Calculated properties

CdGaON (Pca21) was studied in DFT-r2SCAN, where its band edge's slope at 300 K (valence edge at a fixed lattice) equals 0.20 meV/K, its band edge's zero point shift (valence edge at a fixed lattice) equals 106 meV and its band edge's shift at 300 K (valence edge at a fixed lattice) equals 141 meV. Within DFT-r2SCAN, Pt2ZnAl3 (Pmc21) is found to have a permittivity at 633 nm (ε1) of 3.6 and a permittivity at 633 nm (ε2) of 15.